r²SCAN predicts that SrAu<sub>3</sub>Sn<sub>2</sub> (#12) has a resistivity–mean free path product along the worst axis of 29.9 ×10⁻¹⁶ Ω m².

r²SCAN predicts that CaCu6Sn2 (P4/mmm) has a calculated bandgap energy of 0.00 eV.

r²SCAN gives K<sub>6</sub>MgBr<sub>8</sub> (#225) an electronic band gap at the r2SCAN level without SOC of 4.97 eV.

r²SCAN gives the (0001) surface of Sc16O15 (R-3m) (ending in 3 O over 4 Sc) a vacuum work function of 3.99 eV.

r2SCAN+U gives Na<sub>4</sub>PuO<sub>4</sub>(OH)<sub>3</sub>·2H<sub>2</sub>O (#2) a formation energy of -1.65 eV atom⁻¹.

r2SCAN+DMFT at 600 K with a fixed double counting, paramagnetic predicts that Ti<sub>6</sub>Cr<sub>6</sub>SnGe<sub>5</sub> (#189) (double counting: fixed, bands: r2scan, kelvin: 600) has an E<sub>g</sub> (DMFT, paramagnetic) of 0.0 eV, a largest PM-state long-lived site magnetic moment along one axis calculated with DMFT of 1.48 μ_B and a highest DMFT-calculated instantaneous local moment along the quantization axis of 2.48 μ_B.

r²SCAN gives BaZn(SeO<sub>4</sub>)<sub>2</sub> (#148) a CBM effective mass of 0.52 m_0.

r²SCAN predicts that La<sub>3</sub>CS<sub>2</sub> (#15) has a shortest La–C distance of 2.58 Å and a shortest La–S distance of 2.93 Å.

r²SCAN predicts that ScMg<sub>2</sub>Ag<sub>8</sub> (#12) has an interband contribution to ε<sub>2</sub> at 0.5 eV of 69, an interband contribution to ε<sub>2</sub> at 0.75 eV of 54, an interband contribution to ε<sub>2</sub> at 1 eV of 47, an interband contribution to ε<sub>2</sub> at 1.25 eV of 42, an interband contribution to ε<sub>2</sub> at 1.5 eV of 30 and an interband contribution to ε<sub>2</sub> at 2 eV of 17.

r2SCAN+rVV10 with HSE06 band edges predicts that the point defect N<sub>Te</sub> in Mg<sub>2</sub>TeSe (#8) (2a position with (x, y, z) = (0.67, 0, 0.53)) (remark: further charges may be stable) has a number of unpaired electrons per defect of charge 0 of 1 and a number of unpaired electrons per defect of charge -1 of 0.00.

HSE06 predicts that Ag3SnBr2F6 (C2/m) has a calculated bandgap energy of 0.00 eV.

r2SCAN+rVV10 with HSE06 band edges predicts that the point defect As<sub>Se</sub> in NaCl-type CaSe has a zero-phonon line energy E<sub>ZPL</sub> for capture of an electron by the defect with charge 0 of 1.93 eV, a Franck–Condon shift for electron capture at charge 0 of 0.44 eV, an average vibrational quantum for electron capture by a centre of charge 0 of 28 meV, a lower limit of the Huang-Rhys parameter for electron capture at q = 0 of 15.8, a classical activation energy for non-radiative electron capture by a centre of charge 0 of 1.27 eV and a luminescence band maximum for radiative capture of an electron by the defect with charge 0 of 1.49 eV.